formula & symmetry & case & method & remark & result \\
\hline
CuAu-I ordered InGaAs2 & - & vacancy on the indium sublattice neighboring tellurium replacing arsenic, atomically ordered alloy & HSE06 & - & (-1/0) level relative to the valence band maximum 0.21 eV; (-1/0) level's depth below the conduction band minimum 0.41 eV; (-2/-1) level relative to the valence band maximum 0.45 eV; (-2/-1) level's depth below the conduction band minimum 0.18 eV \\
orthorhombic BiMg2O2(PO4) & Pnma, orthorhombic & lithium replacing magnesium, Wyckoff 4c, x = 0.41, y = 0.25, z = 0.8 & r²SCAN with HSE06 band edges & further charges may be stable & (-1/0) level relative to the valence band maximum 1.35 eV; (-1/0) level's depth below the conduction band minimum 3.73 eV \\
orthorhombic CaSc2S4 & Pnma, orthorhombic & chlorine replacing sulfur, Wyckoff 4c, x = 0.47, y = 0.25, z = 0.28 & HSE06 & - & (0/+1) level relative to the valence band maximum 2.24 eV; (0/+1) level's depth below the conduction band minimum 0.03 eV \\
orthorhombic CaY2O4 & Cmcm, orthorhombic & nitrogen replacing oxygen, at (0, 0, 0), Wyckoff 4a & r²SCAN with HSE06 band edges & - & (0/+1) level relative to the valence band maximum 0.93 eV; (0/+1) level's depth below the conduction band minimum 3.79 eV; (-1/0) level relative to the valence band maximum 2.05 eV; (-1/0) level's depth below the conduction band minimum 2.67 eV \\
Sr5Ge2N6 & C2/c & Sm on Sr's site, site 8f at 0.16 0.41 0.72 & HSE06 & 4f levels left out & (0/+1) level relative to the valence band maximum 2.51 eV; (0/+1) level's depth below the conduction band minimum 0.00 eV \\
melt-quenched amorphous Hf16.67Si16.67O66.67 & - & hafnium-on-silicon antisite defect, averaged over sites & r²SCAN & the same calculation in HSE06 failed its lab check; a learned potential made the glass & (0/+1) level relative to the valence band maximum -0.01 eV; (-1/0) level relative to the valence band maximum 4.38 eV \\
orthorhombic BaSbO2Cl & Cmcm, orthorhombic & vacancy on the barium sublattice & HSE06 & further charges may be stable & (-1/0) level relative to the valence band maximum 0.79 eV; (-1/0) level's depth below the conduction band minimum 3.19 eV; (-2/-1) level relative to the valence band maximum 0.82 eV; (-2/-1) level's depth below the conduction band minimum 3.16 eV \\
Sc2Se2S & C2/m & N on Se's site & r²SCAN with HSE06 band edges & - & (-1/0) level relative to the valence band maximum 0.01 eV; (-1/0) level's depth below the conduction band minimum 1.52 eV \\
MgGeN2 & I-42d & Ge on N's site & DD-RSH-CAM & - & (+1/+3) level relative to the valence band maximum 1.38 eV; (+1/+3) level's depth below the conduction band minimum 3.23 eV; (0/+1) level relative to the valence band maximum 2.05 eV; (0/+1) level's depth below the conduction band minimum 2.56 eV; (-1/0) level relative to the valence band maximum 3.26 eV; (-1/0) level's depth below the conduction band minimum 1.35 eV \\
tetragonal Cd2SnSiAs4 & I-4, tetragonal & antimony replacing tin & r²SCAN+rVV10 with HSE06 band edges & - & (0/+1) level relative to the valence band maximum 0.91 eV; (0/+1) level's depth below the conduction band minimum 0.00 eV \\
monoclinic LaCO & C2/m, monoclinic & vacancy on the oxygen sublattice & HSE06 & - & (+1/+2) level relative to the valence band maximum 3.09 eV; (+1/+2) level's depth below the conduction band minimum 1.33 eV; (0/+1) level relative to the valence band maximum 3.75 eV; (0/+1) level's depth below the conduction band minimum 0.67 eV \\
bixbyite In2O3 & Ia-3 & Al on In's site next to Si on In's site & PBE0 & - & (+1/+2) level relative to the valence band maximum 1.14 eV \\
monoclinic HfO2 & P21/c & Hf vacancy & HSE06 & v_Hf(+1) can rearrange into a lower defect; the host may rearrange around v_Hf(+1); a lower state of v_Hf(+1) may be missing; the host may rearrange around v_Hf(0) & (0/+1) level relative to the valence band maximum 0.75 eV; (0/+1) level's depth below the conduction band minimum 4.94 eV \\
monoclinic CuNbO3 & P2_1/c, monoclinic & holmium replacing copper & r²SCAN with HSE06 band edges & further charges may be stable; 4f levels left out & (+1/+2) level relative to the valence band maximum 1.78 eV; (+1/+2) level's depth below the conduction band minimum 0.04 eV; (0/+1) level's depth below the conduction band minimum 0.01 eV \\
orthorhombic rubidium tetracyanoplatinate & Imma, orthorhombic & hydrogen in an interstitial position & HSE06 & - & (0/+1) level relative to the valence band maximum 2.44 eV; (0/+1) level's depth below the conduction band minimum 1.04 eV; (-1/0) level relative to the valence band maximum 3.08 eV; (-1/0) level's depth below the conduction band minimum 0.41 eV \\
bixbyite scandium oxide & - & fluorine replacing oxygen & r²SCAN & - & (0/+1) level relative to the valence band maximum 4.42 eV; (-1/0) level relative to the valence band maximum 4.56 eV \\
cubic aluminum arsenide & - & titanium replacing aluminum & r²SCAN with HSE06 band edges & - & (0/+1) level relative to the valence band maximum 1.01 eV; (0/+1) level's depth below the conduction band minimum 1.08 eV; (-1/0) level relative to the valence band maximum 1.81 eV; (-1/0) level's depth below the conduction band minimum 0.28 eV \\
wurtzite aluminum nitride & P6_3mc, hexagonal & chromium replacing aluminum & r²SCAN with HSE06 band edges & - & (+2/+3) level relative to the valence band maximum 0.17 eV; (+2/+3) level's depth below the conduction band minimum 5.42 eV; (+1/+2) level relative to the valence band maximum 0.64 eV; (+1/+2) level's depth below the conduction band minimum 4.96 eV; (0/+1) level relative to the valence band maximum 2.90 eV; (0/+1) level's depth below the conduction band minimum 2.70 eV \\
germanium-I & - & monovacancy & r²SCAN & at or just beyond a band edge in HSE06 & (0/+1) level relative to the valence band maximum -0.18 eV \\
tetragonal Zn2TeSe & I-42d, tetragonal & tellurium-on-zinc antisite defect & HSE06 & - & (-2/-1) level relative to the valence band maximum 1.83 eV; (-2/-1) level's depth below the conduction band minimum 0.46 eV \\
wurtzite ZnO & P63mc & Ti on Zn's site & HSE06 & further charges may be stable & (+1/+2) level relative to the valence band maximum 2.40 eV; (+1/+2) level's depth below the conduction band minimum 0.13 eV; (0/+1) level's depth below the conduction band minimum 0.03 eV \\
tetragonal InPS4 & I-4, tetragonal & sulfur-on-indium antisite defect & DD-RSH-CAM & - & (-1/0) level relative to the valence band maximum 1.44 eV; (-1/0) level's depth below the conduction band minimum 2.73 eV \\
wurtzite GaN & P63mc & Al on Ga's site next to interstitial Be & r²SCAN & at or just beyond a band edge in HSE06 & (+1/+2) level relative to the valence band maximum 2.60 eV \\
monoclinic Zn2Sn2AsP3 & C2, monoclinic & aluminum replacing tin & HSE06 & - & (-1/0) level relative to the valence band maximum 0.02 eV; (-1/0) level's depth below the conduction band minimum 1.37 eV \\
monoclinic YCuSe2 & P2/m, monoclinic & magnesium replacing yttrium, at (0, 0, 0), Wyckoff 1a & r²SCAN with HSE06 band edges & - & (-1/0) level relative to the valence band maximum 0.03 eV; (-1/0) level's depth below the conduction band minimum 1.58 eV \\
orthorhombic CdZn4Te4Se & Imm2, orthorhombic & vanadium replacing zinc, crystallographic site 4d, (x, y, z) = (0, 0.4, 0.03) & r²SCAN+rVV10 with HSE06 band edges & - & (0/+1) level relative to the valence band maximum 0.86 eV; (0/+1) level's depth below the conduction band minimum 1.17 eV \\
tetragonal BeCdGe2P4 & I-4, tetragonal & manganese replacing germanium, crystallographic site 2d, (x, y, z) = (0, 0.5, 0.75) & r²SCAN with HSE06 band edges & - & (-1/0) level relative to the valence band maximum 0.94 eV; (-1/0) level's depth below the conduction band minimum 0.78 eV; (-2/-1) level relative to the valence band maximum 1.48 eV; (-2/-1) level's depth below the conduction band minimum 0.24 eV \\
monoclinic Ag2In2SeS3 & C2, monoclinic & strontium replacing silver & r²SCAN+rVV10 with HSE06 band edges & - & (0/+1) level relative to the valence band maximum 1.33 eV; (0/+1) level's depth below the conduction band minimum 0.02 eV \\
orthorhombic ZnGaON & Pca2_1, orthorhombic & carbon replacing nitrogen & HSE06 & - & (0/+1) level relative to the valence band maximum 0.48 eV; (0/+1) level's depth below the conduction band minimum 2.20 eV; (-1/0) level relative to the valence band maximum 1.36 eV; (-1/0) level's depth below the conduction band minimum 1.32 eV \\
hexagonal Mg3(BO3)F3 & P6_3/m, hexagonal & vacancy on the oxygen sublattice & HSE06 & further charges may be stable & (+1/+2) level relative to the valence band maximum 3.46 eV; (+1/+2) level's depth below the conduction band minimum 4.13 eV; (0/+1) level relative to the valence band maximum 3.87 eV; (0/+1) level's depth below the conduction band minimum 3.72 eV; (-1/0) level relative to the valence band maximum 6.93 eV; (-1/0) level's depth below the conduction band minimum 0.66 eV \\
orthorhombic strontium zinc oxide & Pnma, orthorhombic & aluminum replacing zinc & HSE06 & further charges may be stable & (0/+1) level relative to the valence band maximum 3.80 eV; (0/+1) level's depth below the conduction band minimum 0.03 eV \\
monoclinic silicon diselenide & P2_1/c, monoclinic & silicon-on-selenium antisite defect, 4e site (0.49, 0.19, 0.73) & HSE06 & - & (-2/-1) level relative to the valence band maximum 2.68 eV; (-2/-1) level's depth below the conduction band minimum 0.56 eV \\